First-principles data

Compound & Space group & Functional & net magnetic moment μ [Bohr magnetons per atom] \\
\hline
Ba2MgF6 & Cmce & r2SCAN & 0.0 \\
Sr$_{2}$BiBr & R$\bar{3}$m & r2SCAN+rVV10 & 0.0 \\
Cs$_{6}$GaBi$_{3}$ & P2$_{1}$/m & r2SCAN+rVV10 & 0.0 \\
β-BaB$_{4}$O$_{7}$ & - & r2SCAN & 0.0 \\